Simulation summary

r²SCAN+rVV10 run on Ta3O6N (#8) finished: bulk elastic modulus = 213 GPa
r²SCAN+rVV10 run on C14H10BrNO2 (#9) finished: bulk elastic modulus = 12 GPa
r²SCAN run on Na5PuO6 (#12) finished: bulk elastic modulus = 60 GPa
PBEsol+D3(BJ) run on AlGaTeSe4 (#82) finished: bulk elastic modulus = 36 GPa
r²SCAN run on Sr2CoScAsO3 (#129) finished: bulk elastic modulus = 101 GPa
r²SCAN run on Ag4TaSb3O12 (#160) finished: bulk elastic modulus = 148 GPa
r²SCAN run on CaY3Rh8 (#160) finished: bulk elastic modulus = 159 GPa
r²SCAN run on Be2SeS (#122) finished: bulk elastic modulus = 88 GPa
r²SCAN run on Na3FeF6 (#14) finished: bulk elastic modulus = 53 GPa
PET-OMat-S (machine-learned potential) run on Rh5Ni (P4/mmm) finished: bulk elastic modulus = 235 GPa
r²SCAN run on double perovskite Sr2ScTaO6 (#14) finished: bulk elastic modulus = 165 GPa
SevenNet-0 (machine-learned potential) run on LaAuPd2 (R3m) finished: bulk elastic modulus = 81 GPa
r²SCAN run on Zr2TiZn3 (#123) finished: bulk elastic modulus = 117 GPa
r²SCAN run on MnPd4Bi (#12) finished: bulk elastic modulus = 136 GPa
GGA-PBEsol run on KScSSe (#160) finished: bulk elastic modulus = 48 GPa
rVV10 run on BiSbSTeSe (#8) finished: bulk elastic modulus = 33 GPa
r²SCAN run on Hf2CuSi4 (#63) finished: bulk elastic modulus = 140 GPa
PET-OMAD-S (machine-learned potential) run on Zr2NbSb (#40) finished: bulk elastic modulus = 117 GPa
r²SCAN run on Sc5Zr5Ga6 (Amm2) finished: bulk elastic modulus = 96 GPa
r²SCAN run on W2Mn3Si (#194) finished: bulk elastic modulus = 253 GPa
r²SCAN+U run on Mg2MnSc2V3O2(PO4)4(OH)F (#1) finished: bulk elastic modulus = 79 GPa
r²SCAN run on Ag2CdSiS4 (#7) finished: bulk elastic modulus = 60 GPa
r²SCAN run on Y5Rh4 (#62) finished: bulk elastic modulus = 90 GPa
r²SCAN run on Ca9In4 (#87) finished: bulk elastic modulus = 28 GPa